Calculated properties

We ran rVV10 on K₂EuGeSe₅ (space group P2₁/c, monoclinic) (remark: in its own antiferromagnetic order) and found that its net moment is 0.00 μB/formula unit.
We ran r2SCAN+U on Gd₇ScV₈F₄₈ (space group Fm3̄m, cubic) (remark: the magnetic order is undecided) and found that its total spin moment per formula unit is 33.00 μB.
We ran DFT-PBEsol on Mn2SnSe4 (space group P2/m) (remark: doubtful: it relaxed to a cell whose proportions differ from the given one's by over 8%) and found that its total magnetic moment is 0.00 μB per formula unit.
When Cr₄TiSe₈ (space group P3̄m1, trigonal) is calculated with DFT (LDA), the magnetic moment is 10.32 μB per formula unit.
We ran optB86b-vdW+U on DyPtSb (space group F-43m) (remark: other calculations of this phase find no net moment) and found that its magnetic moment is 4.9 μB per formula unit.
When Cs₂PbTe₂ (space group P1̄, triclinic) is calculated with DFT-r2SCAN, the total magnetic moment per formula unit is 0.00 μB.
We ran DFT-r2SCAN on Sr₃CoON₂ (space group P4/mmm, tetragonal) and found that its total spin moment per formula unit is 0.00 μB.
We ran DFT-PBEsol on Sr₂MnTeO₆ (space group I4/m, tetragonal) (remark: not the ground state) and found that its total spin moment is 5.0 μB/formula unit.